Computed values

Q: What does DFT-r2SCAN give for ScInSe2 in R-3m?
A: The D_calc is 5.17 g/cm³ and the atomisation energy per atom is 4.23 eV atom⁻¹.

Q: What does r²SCAN+rVV10 give for Ga2TeSe4 in I4/m?
A: The principal EFG component V_zz at the Se site is -11.4 ×10²¹ V/m² and the η_Q(Se) is 0.13.

Task: estimate the DFT-r2SCAN result for HfRhIn in P-62m.
Answer: ρλ along the worst axis 44.7 ×10⁻¹⁶ Ω m² and current spin polarisation P 29 %

Task: estimate the r²SCAN+rVV10 result for BaAgInTe3 in P21/m.
Answer: bulk modulus B_0 32 GPa

Task: estimate the DFT-r2SCAN result for TiFePt6 in P4/mmm.
Answer: log-log slope of magnetic moment versus volume 0.25 and incompressibility K 254 GPa

Task: estimate the DFT-r2SCAN result for Mg4Ir2B3 in C2/m.
Answer: imaginary dielectric function ε_2 (interband only) at 0.5 eV 25, imaginary dielectric function ε_2 (interband only) at 0.75 eV 20, imaginary dielectric function ε_2 (interband only) at 1 eV 17, imaginary dielectric function ε_2 (interband only) at 1.25 eV 13, imaginary dielectric function ε_2 (interband only) at 1.5 eV 10 and imaginary dielectric function ε_2 (interband only) at 2 eV 11

Q: What does DFT-HSE06 give for the (010) surface of Cu2MnGeS4 in Pmn21 (ending in 2 S over 2 Cu, from the bulk band edges)?
A: The surface electron affinity is 3.8 eV.

Q: What does DFT-r2SCAN give for K2RaNb2O7 in I4/mmm?
A: The mean Bader basin volume V_Bader of K is 19.2 Å3, the mean Bader basin volume V_Bader of Ra is 22.9 Å3, the mean Bader basin volume V_Bader of Nb is 9.2 Å3 and the mean Bader basin volume V_Bader of O is 14.3 Å3.